First-principles data

* Sr4Sb6O19 (No. 141): r²SCAN cell volume 1696 Å³, number of atoms in the cell 116, volume per atom 14.62 Å³
* Ti5In4Al (P4/mmm): GGA-PBEsol cell volume 178.9 Å³, number of formula units Z 1, volume per atom 17.89 Å³
* CaFe4B4 (No. 86): r²SCAN cell volume (18 atoms) 190.4 Å³, volume per atom 10.58 Å³
* La3Sb2Se (P-3m1): WC cell volume 190.5 Å³, number of formula units Z 1
* Zn2GeO4 (No. 74): N12 cell volume 584.2 Å³, number of atoms in the cell 56, volume per atom 10.43 Å³
* Ni3Pt2Al4 (C2/m): r²SCAN cell volume (18 atoms) 231.3 Å³
* LaSnOS2 (No. 129): r²SCAN cell volume (Z = 2) 215.5 Å³
* TiSi2O6 (No. 15): r²SCAN cell volume (36 atoms) 503.6 Å³